Calculated properties

We ran ensemble Monte Carlo (on r²SCAN's valleys corrected by HSE06) on triclinic Cu2ZnSiSe3S (space group #1) (bands: hse06, direction: fastest, kelvin: 300, field: 20, length: 50) and found that its electron peak velocity v_peak is 1.40 10⁷ cm/s, its field strength at which the electron drift velocity rises to 90% of its maximum is 18 kV/cm, its electric field at peak electron drift velocity is 25 kV/cm, its drop in electron drift velocity from its peak to its value at twice the peak field is 23 %, its electron drift velocity vd at E = 20 kV/cm is 1.342 10⁷ cm/s and its average energy per electron in an electric field of 20 kV/cm is 0.105 eV.